Simulation summary

Q: What does r²SCAN+rVV10 give for MnNbS5 [P21/m]?
A: The principal component of the electric field gradient at the manganese site is 0.68 ×10²¹ V/m², the EFG asymmetry parameter η at the Mn site is 0.69, the absolute value of the nuclear quadrupole coupling constant of manganese is 5.40 MHz, the max. NQR freq. (Mn) is 1.50 MHz, the principal component of the electric field gradient at the niobium site is -2.41 ×10²¹ V/m² and the EFG asymmetry parameter η at the Nb site is 0.30.

Task: estimate the r2SCAN result for Rb2NiCo2S4 [Fmmm].
Answer: principal component of the electric field gradient at the rubidium site -2.97 ×10²¹ V/m², EFG asymmetry parameter η at the Rb site 0.18, absolute value of the nuclear quadrupole coupling constant of rubidium 9.60 MHz, max. NQR freq. (Rb) 4.83 MHz, principal component of the electric field gradient at the nickel site -11.8 ×10²¹ V/m² and EFG asymmetry parameter η at the Ni site 0.64

Task: estimate the r²SCAN+rVV10 result for Rb2CaCdSb2 [Ibam].
Answer: principal component of the electric field gradient at the rubidium site -2.19 ×10²¹ V/m², EFG asymmetry parameter η at the Rb site 0.54, absolute value of the nuclear quadrupole coupling constant of rubidium 7.08 MHz, max. NQR freq. (Rb) 3.71 MHz, principal component of the electric field gradient at the calcium site 1.75 ×10²¹ V/m² and EFG asymmetry parameter η at the Ca site 0.50

Q: What does r²SCAN+rVV10 give for C24H24I2S2Si2 [P-1]?
A: The principal component of the electric field gradient at the iodine site is 109 ×10²¹ V/m², the EFG asymmetry parameter η at the I site is 0.08, the absolute value of the nuclear quadrupole coupling constant of iodine is 1809 MHz and the max. NQR freq. (I) is 542 MHz.

Q: What does r²SCAN+rVV10 give for CdCl2·2H2O [C2/m]?
A: The principal component of the electric field gradient at the hydrogen site is 3.88 ×10²¹ V/m², the EFG asymmetry parameter η at the H site is 0.14, the absolute value of the nuclear quadrupole coupling constant of hydrogen is 0.268 MHz, the max. NQR freq. (H) is 0.210 MHz, the principal component of the electric field gradient at the chlorine site is -5.25 ×10²¹ V/m² and the EFG asymmetry parameter η at the Cl site is 0.60.

Q: What does r²SCAN+rVV10 give for Tl2PaBr6 [P21/c]?
A: The principal component of the electric field gradient at the thallium site is -3.60 ×10²¹ V/m² and the EFG asymmetry parameter η at the Tl site is 0.28.

Task: estimate the r2SCAN result for Sc6C2O3N [C2/m].
Answer: principal component of the electric field gradient at the carbon site 0.22 ×10²¹ V/m², EFG asymmetry parameter η at the C site 0.00, principal component of the electric field gradient at the nitrogen site 0.80 ×10²¹ V/m², EFG asymmetry parameter η at the N site 0.02, absolute value of the nuclear quadrupole coupling constant of nitrogen 0.396 MHz and max. NQR freq. (N) 0.299 MHz

Task: estimate the r2SCAN result for BaRh4B4 [P42/n].
Answer: principal component of the electric field gradient at the boron site 1.25 ×10²¹ V/m², EFG asymmetry parameter η at the B site 0.76, absolute value of the nuclear quadrupole coupling constant of boron 1.22 MHz and max. NQR freq. (B) 0.667 MHz

Q: What does r2SCAN give for Ac2AsH2Cl [P-3m1]?
A: The principal component of the electric field gradient at the actinium site is 26.5 ×10²¹ V/m², the EFG asymmetry parameter η at the Ac site is 0.00, the principal component of the electric field gradient at the arsenic site is -0.24 ×10²¹ V/m², the EFG asymmetry parameter η at the As site is 0.00, the absolute value of the nuclear quadrupole coupling constant of arsenic is 1.81 MHz and the max. NQR freq. (As) is 0.906 MHz.

Q: What does r2SCAN give for Sc2Pd3Au3 [R32]?
A: The principal component of the electric field gradient at the scandium site is 2.15 ×10²¹ V/m², the EFG asymmetry parameter η at the Sc site is 0.00, the absolute value of the nuclear quadrupole coupling constant of scandium is 11.4 MHz, the max. NQR freq. (Sc) is 2.45 MHz, the principal component of the electric field gradient at the palladium site is -9.15 ×10²¹ V/m² and the EFG asymmetry parameter η at the Pd site is 0.01.

Q: What does r²SCAN+U+rVV10 give for HgCrSbCl6 [P312]?
A: The principal component of the electric field gradient at the chromium site is 0.006 ×10²¹ V/m², the absolute value of the nuclear quadrupole coupling constant of chromium is 0.020 MHz, the max. NQR freq. (Cr) is 0.010 MHz, the principal component of the electric field gradient at the antimony site is 2.46 ×10²¹ V/m² and the EFG asymmetry parameter η at the Sb site is 0.06.

Q: What does r2SCAN give for copper germanide [Pm-3m]?
A: The principal component of the electric field gradient at the copper site is -2.66 ×10²¹ V/m², the EFG asymmetry parameter η at the Cu site is 0.00, the absolute value of the nuclear quadrupole coupling constant of copper is 14.1 MHz, the max. NQR freq. (Cu) is 7.06 MHz and the principal component of the electric field gradient at the germanium site is 0.00 ×10²¹ V/m².

Task: estimate the r²SCAN+rVV10 result for SnGe2Te3 [Immm].
Answer: principal component of the electric field gradient at the tin site -3.08 ×10²¹ V/m² and EFG asymmetry parameter η at the Ge site 0.00

Q: What does r²SCAN+rVV10 give for strontium iodide [Pbca]?
A: The principal component of the electric field gradient at the strontium site is -1.39 ×10²¹ V/m², the EFG asymmetry parameter η at the Sr site is 0.75, the absolute value of the nuclear quadrupole coupling constant of strontium is 10.3 MHz and the max. NQR freq. (Sr) is 1.63 MHz.

Task: estimate the r²SCAN+rVV10 result for C32H24N2O2 [P-1].
Answer: principal component of the electric field gradient at the oxygen site -14.4 ×10²¹ V/m², EFG asymmetry parameter η at the O site 0.24, absolute value of the nuclear quadrupole coupling constant of oxygen 8.91 MHz, max. NQR freq. (O) 2.64 MHz, principal component of the electric field gradient at the nitrogen site -7.53 ×10²¹ V/m² and EFG asymmetry parameter η at the N site 0.14

Q: What does r2SCAN give for La5AgZn2 [Ibam]?
A: The principal component of the electric field gradient at the zinc site is 4.04 ×10²¹ V/m², the EFG asymmetry parameter η at the Zn site is 0.45, the absolute value of the nuclear quadrupole coupling constant of zinc is 11.9 MHz and the max. NQR freq. (Zn) is 3.45 MHz.